double perovskite Ba₂InSbO₆, at 300 K
functional: r²SCAN
force from third-order IFCs as % of that from second-order IFCs at classical thermal displacements: 16
100 × τ_4ph⁻¹/τ_total⁻¹ for heat-carrying modes: 19
percentage of κ_lat carried by phonon coherences: 7

Pt₃TeSe₅, Sb at the Te position in a sheet, 1 in 4
functional: r²SCAN+SOC
remark: doubtful: it includes the strain energy of another functional's geometry
ΔE_sub: 0.8 eV

TiRh₈, (110) thin film, about 11 Å thick ({100} on the underlying cubic axes), with Ru for the outermost Rh
functional: HISS
workfunction: 4.6 eV

Cs2TiGe3O9 (P63/m), at 600 K
functional: r²SCAN
wavenumber below which modes carry 50% of the heat in a polycrystal with 100 nm grains: 49 cm⁻¹
wavenumber below which modes carry 90% of the heat in a polycrystal with 100 nm grains: 312 cm⁻¹

(101̄)-oriented Ho₂Mo₂C₃ surface (No. 12)
functional: r²SCAN
workfunction: 4.2 eV

Ca₄GaP (No. 123)
functional: mBEEF
near-Fermi-level density of states (DOS, window half-width ≈ 0.4 eV): 0.386 states/eV per atom

fibrous red P (P-1)
functional: r²SCAN+rVV10
one-dimensional r.m.s. amplitude of vibration of phosphorus atoms at 0 K: 0.055 Å

Mg₂Hf₇O₁₆ (No. 148)
functional: r²SCAN
electron effective mass: 0.83 m_0

Ca₂CoAgN (No. 123)
functional: r²SCAN
elastic constant C11: 131 GPa
elastic constant C12: 24.8 GPa
elastic constant C13: 35.1 GPa
elastic constant C33: 259 GPa
elastic constant C44: 33.5 GPa
elastic constant C66: 24.7 GPa

BiTe₂Br₄ (No. 2)
functional: HSE06
computed band gap: 1.4 eV

CuCdPu2O8 (Cmmm)
functional: r²SCAN+U
main component Vzz of the EFG tensor at Cu: 15.6 ×10²¹ V/m²
Cu quadrupolar asymmetry parameter ηQ: 0.15
absolute value of eQV_zz/h at the copper nucleus: 82.8 MHz
highest-frequency Cu NQR line: 41.5 MHz
main component Vzz of the EFG tensor at Cd: -19.6 ×10²¹ V/m²
Cd quadrupolar asymmetry parameter ηQ: 0.24

Ta₃AuZn₂ (No. 123), on the lattice of Ta3CuZn2
functional: HSE06
remark: without LO-TO splitting
highest optical phonon frequency at Γ: 256 cm⁻¹

Fe3Pt2Ni (C2/m)
functional: HSE06
remark: doubtful: it includes the strain energy of another functional's geometry
formation enthalpy: -0.4 eV/atom

SiB₃ (No. 74), B vacancy defect, site 8h at 0 0.07 0.73
functional: r²SCAN with HSE06 band edges
remark: further charges may be stable
(1+/1−) thermodynamic transition level above the valence band edge: 0.46 eV
(1+/1−) thermodynamic transition level below the conduction band edge: 1.72 eV

Sc₂Te₃(001) covered by Cr₃C₂(100)
functional: r²SCAN+rVV10
remark: this method failed a lab check: work of separation
ideal work of separation: 1.66 J m-2

NaPuBe₂H₈ (No. 147)
functional: r²SCAN
saturation magnetic polarisation Js: 0.46 T
degree of spin polarisation at the Fermi energy: 100 %